Computed values

1. sulvanite copper niobium selenide: r²SCAN volume of the unit cell 181.8 Å³, number of atoms in the cell 8, volume per atom 22.72 Å³
2. α-quartz silicon dioxide [#152]: MACE-MPA-0 (machine-learned potential) unit cell volume 120.3 Å³, number of atoms in the cell 9, volume per atom 13.36 Å³
3. scandium indium tantalum oxide (ScInTa₂O₈) [#8]: MACE-MPA-0 (machine-learned potential) unit cell volume 319.1 Å³, number of atoms in the cell 24
4. EuAuGe [Imm2]: r²SCAN cell volume (Z = 4) 267.1 Å³
5. chromium cobalt phosphide (CrCo₅P) [#123]: r²SCAN unit cell volume 77.00 Å³, number of formula units Z 1
6. vanadium molybdenum boride (V₃MoB₄) [#6]: SevenNet-0 (machine-learned potential) cell volume (8 atoms) 76.04 Å³, volume per atom 9.505 Å³
7. wurtzite beryllium selenide: vdW-DF3-opt2 unit cell volume 68.59 Å³, number of formula units Z 2, volume per atom 17.15 Å³
8. nickel palladium arsenide (Ni₈Pd₃As₄) [#225]: PBEsol unit cell volume (120 atoms) 1460 Å³, volume per atom 12.17 Å³
9. Sn₆SiGeO₁₆ [#47]: MACE-MPA-0 (machine-learned potential) volume of the conventional unit cell (24 atoms) 278.5 Å³
10. hafnium vanadium oxide (HfVO₄) [#13]: PBEsol unit cell volume (12 atoms) 121.6 Å³, volume per atom 10.14 Å³
11. scandium indium nitride (Sc₃InN₄) [#215]: PBEsol cell volume 116.2 Å³, number of atoms in the cell 8, volume per atom 14.52 Å³
12. titanium tantalum silicide (TiTaSi) [#70]: r²SCAN unit cell volume 757.0 Å³, number of formula units Z 16
13. SrRhSn [P4/nmm]: r²SCAN unit cell volume 155.2 Å³, number of formula units Z 2, volume per atom 25.87 Å³
14. Cs2IrF6 [P-3m1]: PBE unit-cell volume (9 atoms) 182.8 Å³
15. rubidium tin magnesium telluride (Rb₂SnMg₂Te₄) [#12]: MS1 volume of the unit cell (18 atoms) 668.9 Å³
16. calcium tantalum palladium phosphide (CaTaPd₄P₄) [#12]: PBE unit cell volume 335.8 Å³, number of atoms in the cell 20